Computed values

Sc2FeAl8 (P4/mmm) | DFT (r2SCAN) | net magnetic moment: 0.00 μB/formula unit
LaMnPN (P4/nmm, No. 129) | DFT (r2SCAN) | magnetic moment per formula unit: 1.9 μB
GaAl4As5 (Imm2, No. 44) | r2SCAN+rVV10 | total spin moment: 0.00 μB per formula unit
Cs2SiAs2 (Ibam, No. 72) | r2SCAN+rVV10 | total spin moment: 0.00 μB/formula unit
RhCo3N (Pm-3m, No. 221) | DFT (r2SCAN) | total magnetization per formula unit: 6.53 μ_B
V2H (P42/mnm) | DFT (r2SCAN) | magnetic moment per formula unit: 0.00 μB
RuFeCoGa (P4/nmm, No. 129) | DFT (PBEsol) (remark: another spin order may be lower) | magnetic moment: 4.12 μB/formula unit
NiB (nickel monoboride) (P6_3/mmc, No. 194) | DFT (PBE) | magnetic moment per formula unit: 0.00 μB
PaUSbN2 (I4mm, No. 107) | DFT (r2SCAN) | net magnetisation: 2.0 μB per formula unit
MnFePtNi (P4mm, No. 99) | DFT (LDA) (remark: doubtful: it relaxed to a cell whose proportions differ from the given one's by over 8%; another spin order may be lower) | total spin moment: 4.51 μB/formula unit
Rb2Cu2Mn2Te3S (C2) | DFT (PBEsol) (remark: not the ground state) | total magnetization per formula unit: 9.99 μ_B
FeWF6 (Fm-3m) | sX-LDA (remark: another spin order may be lower) | net moment: 2.0 μB/formula unit
AgPb3Br6Cl2 (C2/m, No. 12) | r2SCAN+rVV10 | total spin moment: 0.97 μB per formula unit
MnIr4 (I4/m) | PBEsol+SOC (remark: not the ground state) | magnetic moment: 2.69 μB/formula unit
Y2Ni2S5 (Cmc2_1, No. 36) | r2SCAN+rVV10 | magnetic moment: 0.00 μB/formula unit
RbOs2O6 (Fd-3m) | DFT (PBEsol) | magnetic moment per formula unit: 0.00 μB
Pd3AlH (P4/mbm, No. 127) | DFT (r2SCAN) | net magnetic moment: 0.00 μB/formula unit
SnV3C2Ge2 (Pmm2) | DFT (PBEsol) (remark: another spin order may be lower) | magnetic moment: 1.21 μB/formula unit
Ba2Sr2Mo3O10 (I4/mmm) | r2SCAN+rVV10 | net magnetic moment: 0.00 μB per formula unit
tetradymite (Bi2Te2S) | vdW-DF3-opt2 | total magnetic moment: 0.00 μB/formula unit
In2ZrCl6 (Fm-3m) | r2SCAN+rVV10 | total spin moment: 0.00 μB/formula unit
Sr2TiPt7P3 (I-4m2, No. 119) | DFT (r2SCAN) | magnetic moment: 0.00 μB per formula unit
EuZnGeS4 (Fddd, No. 70) | RPBE (remark: in its own antiferromagnetic order) | total spin moment: 0.00 μB per formula unit
Nb2VSe6 (P-1, No. 2) | r2SCAN+rVV10 | magnetic moment: 0.00 μB/formula unit
Zr2Mo3Ir (P6_3/mmc, No. 194) | DFT (r2SCAN) | total spin moment per formula unit: 0.00 μB
Bi3Nb8N6 (P-3, No. 147) | DFT (r2SCAN) | net magnetic moment: 0.00 μB per formula unit
ZrOsP (Pnma, No. 62) | DFT (r2SCAN) | magnetic moment: 0.00 μB per formula unit
CaTc2Si2 (I4/mmm, No. 139) | DFT (r2SCAN) | total spin moment per formula unit: 0.00 μB
ScZrMoAl3 (R-3m, No. 166) | DFT (PBEsol) | magnetic moment per formula unit: 0.00 μB
CuAsF5 (P-1) | r2SCAN+rVV10 | net magnetic moment: 0.00 μB per formula unit
Fe4Pt3Ga (I4/mmm, No. 139) | DFT (r2SCAN) | total magnetic moment: 12.8 μB per formula unit
TlPrS2 (R-3m) | DFT (r2SCAN) (remark: 4f moments left out) | net magnetisation: 0.00 μB per formula unit